C2 Cu1 Fe1 O6 [C2, no. 5] / r²SCAN+U+rVV10 / largest atomic moment 3.45 μB / magnetisation 0.34 T / lead of parallel spins over the best other order -12 meV per magnetic atom
Al1 Cr1 Ge1 Se5 [P2/c, no. 13] / r²SCAN+rVV10 (remark: the magnetic order is undecided) / largest atomic moment 2.96 μB / magnetisation 0.00 T / lead of parallel spins over the best other order 0.0 meV per magnetic atom
delta-TiH2 [Fm-3m] / r²SCAN (remark: the magnetic order is undecided) / largest atomic moment 0.14 μB / magnetisation 0.12 T / size of the spin polarisation at Fermi level 11 % / lead of parallel spins over the best other order 2.1 meV per magnetic atom
Co1 Cr2 Cu1 Te6 [Pmm2, no. 25] / r²SCAN+rVV10 (remark: the magnetic order is undecided) / largest atomic moment 3.06 μB / magnetisation 0.26 T / size of the spin polarisation at Fermi level 21 % / lead of parallel spins over the best other order 0.0 meV per magnetic atom
Cu1 Sr1 Ti1 [I4/mmm, no. 139] / r²SCAN / largest atomic moment 0.08 μB / magnetisation 0.02 T / size of the spin polarisation at Fermi level 8 %
Mg8 Mn3 O11 [R3̄m, no. 166] / r²SCAN+U+rVV10 / largest atomic moment 4.23 μB / magnetisation 0.00 T / lead of parallel spins over the best other order -50 meV per magnetic atom